Crystal	Symmetry	Method	Remark	Highest optical phonon frequency at Γ [cm^-1]
TaSe3 (tantalum selenide)	P2_1/m	r²SCAN+rVV10	without LO-TO splitting	263